Calculated properties

crystal & space group & system & functional & remark & result \\
\hline
tetragonal ZnPd$_{3}$Fe$_{2}$ & P4/mmm & - & HSEsol & doubtful: the run may have ended in a false, metastable or unconverged electronic or spin state & lowest Γ-point phonon frequency excluding acoustic modes (imaginary reported as negative) -251.2 cm-1 \\
orthorhombic Cd$_{6}$Ni$_{3}$RhCo$_{2}$ & Immm & same cell size and shape as Co$_{2}$RhNi$_{3}$Zn$_{6}$ & SevenNet-l3i5 (machine-learned potential) & - & lowest Γ-point phonon frequency excluding acoustic modes (imaginary reported as negative) 54.28 cm-1 \\
ordered Cs0.25Rb0.5K0.25H & P4/mmm, tetragonal & - & r²SCAN & - & lowest Γ-point phonon frequency excluding acoustic modes (imaginary reported as negative) 39.24 cm-1 \\
tetragonal AlGa$_{2}$Ir$_{3}$ & P4/mmm & - & PBEsol & - & lowest Γ-point phonon frequency excluding acoustic modes (imaginary reported as negative) 72.58 cm-1; 300 K lattice-scattering resistivity in the basal plane 10.58 micro-ohm cm; c-axis ρ$_{e}$-ph at 300 K 10.60 micro-ohm cm; electron-phonon coupling constant λ 0.161; electronic MFP λ$_{e}$ (T = 300 K) 27.03 nm \\
rhombohedral Ir$_{4}$As$_{4}$TeSe$_{3}$ & R3 & - & optB88-vdW & - & lowest Γ-point phonon frequency excluding acoustic modes (imaginary reported as negative) 107.7 cm-1 \\
ScZn2Si & P4/mmm & - & PBEsol & - & lowest Γ-point phonon frequency excluding acoustic modes (imaginary reported as negative) 125.0 cm-1; 300 K lattice-scattering resistivity in the basal plane 8.239 micro-ohm cm; c-axis ρ$_{e}$-ph at 300 K 12.61 micro-ohm cm; electron-phonon coupling constant λ 0.256; electronic MFP λ$_{e}$ (T = 300 K) 14.78 nm \\
tetragonal BeNaAs & P4/nmm & - & PBEsol & - & lowest Γ-point phonon frequency excluding acoustic modes (imaginary reported as negative) 101.3 cm-1; one-third of the trace of the high-frequency dielectric tensor 8.596; orientationally averaged refractive index in the long-wavelength limit 2.932 \\
tetragonal CuAl$_{2}$Mo & P4/mmm & - & EAM (force field) & doubtful: it relaxed to a cell whose proportions differ from the given one's by over 8% & lowest Γ-point phonon frequency excluding acoustic modes (imaginary reported as negative) 85.70 cm-1 \\
AcGaF6 & R-3m & at 16 GPa & HSE06 & - & lowest Γ-point phonon frequency excluding acoustic modes (imaginary reported as negative) -118.5 cm-1 \\
WS & I41md & - & PBEsol & - & lowest Γ-point phonon frequency excluding acoustic modes (imaginary reported as negative) 44.89 cm-1 \\
tetragonal Al$_{4}$Si & I4/m & - & MACE-MPA-0 (machine-learned potential) & - & lowest Γ-point phonon frequency excluding acoustic modes (imaginary reported as negative) 146.6 cm-1 \\
CuSnSb & P3m1 & - & PBEsol & - & lowest Γ-point phonon frequency excluding acoustic modes (imaginary reported as negative) 93.32 cm-1 \\